At the LDA level, ZrS3 [P21/m] shows a unit cell volume (Z = 2) of 156.4 Å³.
At the r2SCAN level, Cs2Sc(HPO3)2Cl [P-3, #147] shows a unit cell volume (Z = 1) of 259.3 Å³.
At the r²SCAN+rVV10 level, BeSe [P4_2/mnm, #136] shows a unit cell volume (Z = 4) of 142.7 Å³.
According to r2SCAN, alpha-NaVO3 [C2/c, #15] has a unit cell volume of 560.0 Å³, a number of atoms in the cell of 40 and a volume per atom of 14.00 Å³.
According to r²SCAN+U, Ba2MnScO6 [Fm-3m, #225] has a unit cell volume (40 atoms) of 524.0 Å³.
According to r2SCAN, Hg2NaAlAs2 [Ibam, #72] has a unit cell volume (24 atoms) of 593.8 Å³ and a volume per atom of 24.74 Å³.
According to PBEsol, TiNbSb [P4/nmm, #129] has a unit cell volume (Z = 2) of 109.0 Å³.
At the revPBE level, Pd3Au2CuSn6 [P-3m1, #164] shows a unit cell volume (Z = 1) of 264.6 Å³.
At the PET-OMat-S (machine-learned potential) level, ZnZrO3 [R3c] shows a unit cell volume (hexagonal axes, Z = 6) of 362.3 Å³.
At the r²SCAN+rVV10 level, HgGa2S2 [R-3m, #166] shows a unit cell volume (hexagonal axes) of 2744 Å³ and a number of formula units Z of 24.
At the r2SCAN level, TiVRhAl [F-43m, #216] shows a unit cell volume (16 atoms) of 232.3 Å³.
At the MACE-MPA-0 (machine-learned potential) level, Rh4NiCu5 [P3m1] shows a unit cell volume (Z = 1) of 130.0 Å³.
At the PBEsol level, NiAl3 [Pmmm, #47] shows a unit cell volume of 55.43 Å³, a number of formula units Z of 1 and a volume per atom of 13.86 Å³.
According to PBE, VWO5 [I4mm] has a unit cell volume (Z = 2) of 236.6 Å³.
According to SevenNet-0 (machine-learned potential), NiCuIn4 [P4/mmm, #123] has a unit cell volume (6 atoms) of 125.2 Å³.
At the rVV10 level, C26H12S8 [P-1, #2] shows a unit cell volume of 1156 Å³ and a number of formula units Z of 2.
At the PBEsol level, NbWCoAl6 [P2, #3] shows a unit cell volume (9 atoms) of 133.7 Å³.
At the PBEsol level, YCN [C2/m, #12] shows a unit cell volume of 164.8 Å³ and a number of formula units Z of 4.
At the r2SCAN level, CaF2 [P6_3/m, #176] shows a unit cell volume (Z = 6) of 251.1 Å³ and a volume per atom of 13.95 Å³.
At the r2SCAN level, Sc2ZnTe [Cmcm, #63] shows a unit cell volume of 360.6 Å³ and a number of formula units Z of 4.
According to r2SCAN, La2Co2O3Se2 [I4/mmm, #139] has a unit cell volume (18 atoms) of 305.5 Å³.
According to r²SCAN+rVV10, Ba3B14 [P4/mmm, #123] has a unit cell volume of 647.2 Å³ and a number of atoms in the cell of 51.
At the MS2 level, PbVO2(SeO3)F [Pbca, #61] shows a unit cell volume of 1040 Å³ and a number of atoms in the cell of 72.
At the PBEsol level, SrPt2As [I-42d, #122] shows a unit cell volume (16 atoms) of 415.8 Å³.